DFT results

rev-vdW-DF2 predicts that Nb5Te2 (I4/mmm) has a volume of the conventional unit cell of 292.5 Å³, a number of formula units Z of 2 and a volume per atom of 20.89 Å³.
DFT (PBEsol) predicts that Ru2 Ta3 (P4/m, no. 83) has a unit cell volume of 158.3 Å³ and a number of formula units Z of 2.
MACE-MPA-0 (machine-learned potential) gives Pt2 Sc1 Zn3 (Cmmm, no. 65) a volume of the conventional unit cell of 197.1 Å³ and a number of formula units Z of 2.
DFT (PBEsol) predicts that Cd1 Pb3 S3 Se1 (Pmmm, no. 47) has a volume of the unit cell (Z = 1) of 199.8 Å³ and a volume per atom of 24.98 Å³.
DFT (PBE) predicts that Mo1 Si8 Ta1 Ti1 V1 (Pmm2, no. 25) has a unit cell volume of 171.0 Å³ and a number of formula units Z of 1.
GFN1-xTB (tight binding) predicts that ordered Ga0.75Al0.25As (Pc, no. 7) has a unit cell volume of 374.4 Å³, a number of atoms in the cell of 16 and a volume per atom of 23.40 Å³.
PET-OMAD-S (machine-learned potential) gives Al1 Au1 Zr1 (P63/mmc, no. 194) a volume of the conventional unit cell of 107.3 Å³ and a number of atoms in the cell of 6.
GAM gives ordered Cd0.5Hg0.25Zn0.25S (P-4m2, no. 115) a cell volume V of 204.4 Å³, a number of atoms in the cell of 8 and a volume per atom of 25.55 Å³.
WC predicts that Ga3Al2As2Sb3 (Cm) has a volume of the unit cell of 532.9 Å³ and a number of formula units Z of 2.
HSE06 hybrid DFT predicts that Ca1 Sb1 Sr1 (I4/mmm, no. 139) has a conventional cell volume of 415.8 Å³, a number of atoms in the cell of 12 and a volume per atom of 34.65 Å³.
DFT (PBEsol) gives cubic perovskite SrCoO3 a volume of the conventional unit cell (Z = 1) of 53.77 Å³.
r2SCAN meta-GGA gives ordered Zr0.5Ti0.5O2 (P-4m2, no. 115) a unit cell volume of 63.51 Å³ and a number of atoms in the cell of 6.